We ran GFN1-xTB (tight binding) on Mo₂SSe₃ (space group P3m1) (remark: doubtful: it relaxed to a cell whose proportions differ from the given one's by over 8%) and found that its unit cell volume is 117.6 Å³, its number of formula units Z is 1 and its volume per atom is 19.60 Å³.
When AlB2-type manganese diboride is calculated with r2SCAN+D4, the volume of the conventional unit cell (3 atoms) is 23.31 Å³ and the volume per atom is 7.770 Å³.
When Ca₄SbSi (space group P4/mmm) is calculated with r2SCAN meta-GGA, the conventional cell volume (6 atoms) is 191.7 Å³.
We ran r2SCAN meta-GGA on ordered PtGeTe₀.₂₅S₀.₇₅ (space group R3) and found that its conventional cell volume (hexagonal axes, 36 atoms) is 653.0 Å³ and its volume per atom is 18.14 Å³.
When InAl3N2Sb2 (space group Cm) is calculated with r2SCAN meta-GGA, the volume of the unit cell (16 atoms) is 325.1 Å³.
When AgAlAsP₃Si₂ (space group P1) is calculated with r2SCAN meta-GGA, the unit cell volume (Z = 1) is 161.4 Å³.
When BaPd3Sn2 (space group P6mm) is calculated with r2SCAN meta-GGA, the volume of the unit cell is 135.5 Å³, the number of formula units Z is 1 and the volume per atom is 22.58 Å³.
When tetragonal AuCl₃Cs perovskite is calculated with revPBE, the cell volume V (20 atoms) is 763.8 Å³.
We ran MACE-MPA-0 (machine-learned potential) on Mo₃W₄ (space group C2/m) and found that its unit-cell volume is 222.5 Å³, its number of atoms in the cell is 14 and its volume per atom is 15.89 Å³.
When AsCuFeSb (space group P3m1) is calculated with PET-OMat-S (machine-learned potential), the conventional cell volume is 67.56 Å³, the number of formula units Z is 1 and the volume per atom is 16.89 Å³.
When AsBiCa₂Cu₂ (space group Amm2) is calculated with optB88-vdW, the unit cell volume is 277.9 Å³ and the number of atoms in the cell is 12.
We ran r2SCAN meta-GGA on BLaMoO₆ (space group P2₁/c) and found that its unit-cell volume (Z = 8) is 925.9 Å³.